When tetragonal In<sub>2</sub>Sc<sub>4</sub>BN<sub>7</sub> (I4mm) is calculated with r2SCAN, the volume of the conventional unit cell (28 atoms) is 318.5 Å³.

We ran r2SCAN on orthorhombic LaPd<sub>2</sub>Au intermetallic (Pmma) and found that its volume of the conventional unit cell (Z = 2) is 164.7 Å³ and its volume per atom is 20.59 Å³.

When CsCu3TiSe4 (P21/m) is calculated with HSEsol, the volume of the conventional unit cell (Z = 2) is 436.3 Å³ and the volume per atom is 24.24 Å³.

We ran PET-OMAD-S (machine-learned potential) on WPd8 (I4/mmm) and found that its volume of the conventional unit cell (18 atoms) is 261.7 Å³ and its volume per atom is 14.54 Å³.

We ran r2SCAN+rVV10 on triclinic CrBi<sub>3</sub>As (chromium bismuth arsenide) (P-1) and found that its volume of the conventional unit cell (80 atoms) is 2270 Å³.

We ran PBE+D3 on orthorhombic KClO<sub>4</sub> and found that its volume of the conventional unit cell is 368.6 Å³ and its number of atoms in the cell is 24.

When monoclinic Sc<sub>5</sub>S<sub>7</sub> (scandium sulfide) (C2/m) is calculated with r2SCAN, the volume of the conventional unit cell is 463.0 Å³ and the number of formula units Z is 2.

We ran r2SCAN on hexagonal Ti<sub>2</sub>AlO (titanium aluminum oxide) (P6<sub>3</sub>/mmc) and found that its volume of the conventional unit cell (8 atoms) is 102.4 Å³ and its volume per atom is 12.80 Å³.

We ran SevenNet-l3i5 (machine-learned potential) on monoclinic Al<sub>3</sub>As<sub>2</sub>Sb (Cm) and found that its volume of the conventional unit cell is 625.5 Å³ and its number of formula units Z is 4.

When tetragonal Co<sub>2</sub>NiPt<sub>7</sub>Pd<sub>2</sub> intermetallic (I4mm) is calculated with PET-OMat-S (machine-learned potential), the volume of the conventional unit cell is 347.1 Å³ and the number of formula units Z is 2.

We ran PBE on cubic SrF<sub>2</sub> (Fm-3m) and found that its volume of the conventional unit cell is 200.9 Å³ and its number of formula units Z is 4.

When ThSi2-type YSi<sub>2</sub> (I4<sub>1</sub>/amd) is calculated with optB88-vdW, the volume of the conventional unit cell (Z = 4) is 233.2 Å³.

We ran r2SCAN on tetragonal V<sub>5</sub>W<sub>4</sub>Ru intermetallic (P4/mmm) and found that its volume of the conventional unit cell (10 atoms) is 142.1 Å³.

When InTi<sub>2</sub>N MAX phase is calculated with HSE06, the volume of the conventional unit cell (Z = 2) is 113.0 Å³.

We ran r2SCAN on triclinic Nb<sub>3</sub>Cr<sub>2</sub>In intermetallic (P-1) and found that its volume of the conventional unit cell is 1236 Å³, its number of atoms in the cell is 72 and its volume per atom is 17.16 Å³.

When triclinic C<sub>8</sub>H<sub>6</sub>CrS<sub>4</sub> (P-1) is calculated with r2SCAN+rVV10, the volume of the conventional unit cell is 557.4 Å³ and the number of atoms in the cell is 38.

We ran r2SCAN on rhombohedral LiAgF<sub>6</sub> (lithium silver fluoride) (R-3) and found that its volume of the conventional unit cell (hexagonal axes, 24 atoms) is 285.4 Å³.

We ran r2SCANh+SOC on monoclinic Ag<sub>2</sub>CaSiSTe<sub>3</sub> (Cm) and found that its volume of the conventional unit cell (16 atoms) is 471.9 Å³.

When tetragonal Ba<sub>3</sub>Y<sub>2</sub>O<sub>6</sub> (barium yttrium oxide) (I4/mmm) is calculated with MACE-MPA-0 (machine-learned potential), the volume of the conventional unit cell is 426.6 Å³, the number of formula units Z is 2 and the volume per atom is 19.39 Å³.

We ran r2SCAN+rVV10 on orthorhombic MgBaH<sub>2</sub>F<sub>2</sub> (Cmc2<sub>1</sub>) and found that its volume of the conventional unit cell is 339.8 Å³ and its number of atoms in the cell is 24.

When Nb3V (Cmcm) is calculated with MACE-MPA-0 (machine-learned potential), the volume of the conventional unit cell (Z = 4) is 273.2 Å³ and the volume per atom is 17.08 Å³.

When rhombohedral PbCaSSe (R3m) is calculated with PET-OMAD-S (machine-learned potential), the volume of the conventional unit cell (hexagonal axes) is 307.8 Å³, the number of atoms in the cell is 12 and the volume per atom is 25.65 Å³.

We ran PBEsol on trigonal BaRhBiO<sub>6</sub> (barium rhodium bismuth oxide) (P-31c) and found that its volume of the conventional unit cell is 288.9 Å³, its number of atoms in the cell is 18 and its volume per atom is 16.05 Å³.

When orthorhombic KYPt<sub>2</sub> intermetallic (Pmmn) is calculated with r2SCAN, the volume of the conventional unit cell (Z = 2) is 202.3 Å³.